DFT results

Mg5CdO6 [C2/m]; DFT (r2SCAN); phonon cutoff frequency 684 cm^-1; frequency of the highest longitudinal optical (LO) mode at the Γ point 684 cm^-1; mean phonon frequency 358 cm^-1; TD derived from the average phonon frequency 686 K; largest phonon band gap 12 cm^-1; zero-point vibrational energy (ZPVE) 66.5 meV per atom